DFT results

According to r2SCAN, FeO(SO4) (space group P4/n) has a volume of the unit cell (14 atoms) of 152.0 Å³.
According to HSE06, KBiF₄ (space group P4/mmm, no. 123) has a cell volume V of 99.52 Å³ and a number of atoms in the cell of 6.
According to LDA, Ag<sub>2</sub>ZnSiS<sub>4</sub> (space group I-4) has a unit cell volume (16 atoms) of 314.0 Å³.
At the r2SCAN level, BaCdZnO<sub>3</sub> (space group C2/m) shows a cell volume (Z = 4) of 352.8 Å³.
At the PBEsol level, LaCuGaAl<sub>2</sub> (space group Imm2) shows a unit cell volume (10 atoms) of 189.5 Å³.
According to BLYP, Cu₂HgSnTe₄ (space group Fmm2, no. 42) has a volume of the unit cell of 1066 Å³ and a number of formula units Z of 4.
According to vdW-DF-C09, LaCuZn<sub>2</sub> (space group R3m) has a volume of the conventional unit cell (hexagonal axes, Z = 3) of 229.5 Å³ and a volume per atom of 19.13 Å³.
According to PBEsol, Y<sub>2</sub>SbSe (space group C2/m) has a cell volume V of 208.0 Å³ and a number of formula units Z of 2.
At the r²SCAN+U+rVV10 level, RbCrCl<sub>3</sub> (space group Pm-3m) shows a unit cell volume of 121.3 Å³ and a number of atoms in the cell of 5.
At the r²SCAN+rVV10 level, HgSH (space group P2<sub>1</sub>/c) shows a unit-cell volume of 236.3 Å³, a number of atoms in the cell of 12 and a volume per atom of 19.69 Å³.
According to PBEsol, ZrSnS4 (space group Imma) has a unit cell volume (Z = 4) of 554.3 Å³.
According to r2SCAN, CoGe (space group Pnma) has a volume of the unit cell (8 atoms) of 104.4 Å³.